Simulation summary

Calculations on CoCuGa2La (space group #129) with DFT (r2SCAN) yield a maximum spin moment within an atomic sphere of 1.28 Bohr magnetons.
Calculations on CInZr2 MAX phase with vdW-DF2 yield a bulk elastic modulus of 103 GPa. When CInZr2 (P63/mmc) is measured, the bulk modulus is 127 GPa (MAX phase).